At the r2SCAN level, RuAsP (P2/m) shows a Ru a-axis RMS displacement at 298 K of 0.051 angstrom, a root mean square displacement (RMSD) of Ru along the crystallographic b axis at 298 K of 0.048 angstrom, an rms thermal displacement of Ru atoms parallel to c at 298 K of 0.050 angstrom, an As a-axis RMS displacement at 298 K of 0.054 angstrom, a root mean square displacement (RMSD) of As along the crystallographic b axis at 298 K of 0.061 angstrom and an rms thermal displacement of As atoms parallel to c at 298 K of 0.055 angstrom. According to r2SCAN+rVV10, RbFeCrTe3 (P21/m) has a DOS at the Fermi level (SOC included) of 0.18 per eV per atom. According to r2SCAN, Ba3Sn2 (P4_32_12, no. 96) has an aa component of the lattice thermal conductivity tensor at 300 K (BTE with r2SCAN force constants) of 0.72 W/(m K), a r2SCAN lattice thermal conductivity κL in the b direction at 300 K from the phonon Boltzmann equation of 0.72 W/(m K), a r2SCAN BTE lattice thermal conductivity along c at 300 K of 0.70 W/(m K), a mean free path above which phonons carry half of the heat at 300 K (Boltzmann transport, r²SCAN) of 17.9 nm, an isotopically pure average lattice thermal conductivity at 300 K (r2SCAN, BTE) of 0.72 W/(m K) and a τ_4ph⁻¹/τ_tot⁻¹ for heat-carrying modes (r2SCAN-BTE, T = 300 K) of 7.0 %. According to r2SCAN, In5Pb3 (P4/mmm, no. 123) has a worst-axis resistivity scaling figure of merit ρ0 × λ of 11.4 ×10⁻¹⁶ Ω m². According to r2SCAN shifted to the HSE06 gap, SrBi(BF4)F6 (P2_1/c, no. 14) has a long-wavelength refractive index of 1.46, a high-frequency dielectric constant of 2.12, a refractive index n (λ = 589 nm) of 1.47, a static electronic birefringence of 0.016, a double refraction for 589 nm light of 0.017 and an Abbe number Vd of 51. At the r2SCAN+rVV10 level, C30H44N2O4 (P-1, no. 2) shows a ΔE_hull of 154 meV/atom, a cohesive energy of 4.60 eV atom⁻¹ and a density ρ of 1.26 g/cm³. According to HSE06, Li3CeBi2 (P-3m1, no. 164) has a high-frequency dielectric constant of 14.2, an optical index n of 3.77, a birefringence δ of 0.019, a reflectance R (hν < Eg) of 0.338 and an electronic polarizability of 28.3 Å³ per formula unit. According to r2SCAN+U, Zn2FeScO5 (P6_3/mmc, no. 194) has a mean atomic volume of 11.8 Å3/atom.